Simulation summary

| formula | space group | case | functional | result |
|---|---|---|---|---|
| LaPd0.5Sc0.5O3 | No. 62 | random alloy | DFT-HSE06 | calculated energy gap 1.08 eV |
| Y2SiS | No. 141 | (1 0 1) facet, 10.1 Å film | DFT-r2SCAN | average nearest-neighbor distance 2.750 Å; z_max − z_min of the slab's atomic positions 9.135 Å; shortest interatomic contact 2.626 Å |